First-principles data

Compound & Symmetry & System & Theory & Remark & Result \\
\hline
ZnCuW2S8 & C2 & - & rev-vdW-DF2 & - & near-Fermi-level density of states (DOS, window half-width ≈ 0.4 eV) 0.351 states/eV per atom; mixing enthalpy with respect to C2/c ZnWS4 and C2/c CuWS4 5.719 meV atom⁻¹ \\
PtNi3CuAl3 & P4mm & platinum-site iron, 1 out of 4 & DFT-PBEsol & - & near-Fermi-level density of states (DOS, window half-width ≈ 0.4 eV) 0.503 states/eV per atom; spin polarization near the Fermi level -14.10 %; total spin magnetic moment of the cell 2.059 μ_B; maximum local spin moment 2.097 μ_B \\
ZrTiMn2Cu8Ga4 & I4/mmm & - & OFR2 & - & near-Fermi-level density of states (DOS, window half-width ≈ 0.4 eV) 0.359 states/eV per atom; spin polarization near the Fermi level 11.43 %; maximum local spin moment 3.755 μ_B \\
AuCu3-type PuAl3 & - & - & HSE03 & doubtful: the cells may be in different spin or electronic states, so their differences needn't come from the stated change & near-Fermi-level density of states (DOS, window half-width ≈ 0.4 eV) 0.577 states/eV per atom; maximum local spin moment 5.038 μ_B \\
CaPd4O8 & R-3m & - & BEEF-vdW & doubtful: the average over energy may be far from the value at the Fermi level itself, and can even change the other way & near-Fermi-level density of states (DOS, window half-width ≈ 0.4 eV) 0.784 states/eV per atom \\
CoRh3Bi4P4 & P1 & ε_biax = -2% in the (100) plane & DFT-PBEsol & doubtful: the average over energy may be far from the value at the Fermi level itself, and can even change the other way & near-Fermi-level density of states (DOS, window half-width ≈ 0.4 eV) 0.230 states/eV per atom \\
Hf4SiN3 & P63/mmc & - & HISS & doubtful: the k-mesh, or the interpolation on it, may be too coarse & near-Fermi-level density of states (DOS, window half-width ≈ 0.4 eV) 0.302 states/eV per atom \\
Sc6Ru4FeCo & P4/mmm & +2% uniaxial strain along [100] & DFT-r2SCAN & - & near-Fermi-level density of states (DOS, window half-width ≈ 0.4 eV) 0.693 states/eV per atom; spin polarization near the Fermi level -30.82 %; maximum local spin moment 2.708 μ_B \\
Ag12Al5Zn & P-62m & - & HISS & - & near-Fermi-level density of states (DOS, window half-width ≈ 0.4 eV) 0.168 states/eV per atom \\
AgCu2SbSe4 & I-42m & - & DFT (LDA) & - & near-Fermi-level density of states (DOS, window half-width ≈ 0.4 eV) 0.310 states/eV per atom \\
LiPdAu & Imma & 1/1 superlattice & DFT-PBEsol & - & near-Fermi-level density of states (DOS, window half-width ≈ 0.4 eV) 0.372 states/eV per atom \\
HfTiSn2S4Se4 & P1 & - & r2SCAN+D3(BJ) & - & near-Fermi-level density of states (DOS, window half-width ≈ 0.4 eV) 0.185 states/eV per atom; maximum zone-centre phonon frequency ω_max of the modelled cell 328.0 cm^-1; mixing enthalpy with respect to Cm TiSnS2Se2 and Cm HfSnS2Se2 2.700 meV atom⁻¹ \\
ordered Ge1.5Si2.5C3 & Cm & neutral missing silicon atom (site 4 of 5), supercell of 42 atoms & TASK & - & near-Fermi-level density of states (DOS, window half-width ≈ 0.4 eV) 0.079 states/eV per atom \\
Pd3AgCu2 & P4/mmm & neutral H interstitial, 24-atom cell & optB86b-vdW & - & near-Fermi-level density of states (DOS, window half-width ≈ 0.4 eV) 0.874 states/eV per atom \\
Zr3Cu4Si4 & C2/m & W substituting for Zr (12-fold site), 1 in 9 & DFT-HSE06 & - & near-Fermi-level density of states (DOS, window half-width ≈ 0.4 eV) 0.317 states/eV per atom \\
La3Rh18GaSi11 & C2 & - & BLYP & - & near-Fermi-level density of states (DOS, window half-width ≈ 0.4 eV) 0.374 states/eV per atom \\
HfTa2V3C6 & P4/mmm & - & DFT-PBEsol & - & near-Fermi-level density of states (DOS, window half-width ≈ 0.4 eV) 0.486 states/eV per atom; isotropic shear modulus μ (Hill approximation) 215.6 GPa; aggregate Young's modulus Y (VRH) 524.0 GPa; C11 586.2 GPa; C12 216.1 GPa; C13 117.0 GPa \\
Mo2C & P-31m & molybdenum-site gold, 1 out of 18 & r2SCAN-L & - & near-Fermi-level density of states (DOS, window half-width ≈ 0.4 eV) 0.611 states/eV per atom \\
Ti2Ir2Au & P4/mbm & Pd substituting for Ir, 1 in 12 & DFT-r2SCAN & - & near-Fermi-level density of states (DOS, window half-width ≈ 0.4 eV) 0.571 states/eV per atom \\
TaFe2Ni2Zn & Imm2 & 1/1 superlattice & DFT-HSE06 & - & near-Fermi-level density of states (DOS, window half-width ≈ 0.4 eV) 0.420 states/eV per atom; spin polarization near the Fermi level -9.66 %; maximum local spin moment 3.043 μ_B \\
Ba3Bi2O7 & I4/mmm & ε_biax = +1% in the (001) plane & WC & - & near-Fermi-level density of states (DOS, window half-width ≈ 0.4 eV) 0.147 states/eV per atom \\
Fe3CuSb4Te4 & Pm & - & AM05 & not the ground state & near-Fermi-level density of states (DOS, window half-width ≈ 0.4 eV) 0.918 states/eV per atom; spin polarization near the Fermi level -76.64 %; maximum local spin moment 2.755 μ_B \\
Ru2CoNi2Al5 & P4mm & - & DFT (LDA) & - & near-Fermi-level density of states (DOS, window half-width ≈ 0.4 eV) 0.440 states/eV per atom \\
ZrNi2Al5 & I4/mmm & zirconium-site hafnium, 1 out of 5 & DFT-HSE06 & - & near-Fermi-level density of states (DOS, window half-width ≈ 0.4 eV) 0.232 states/eV per atom \\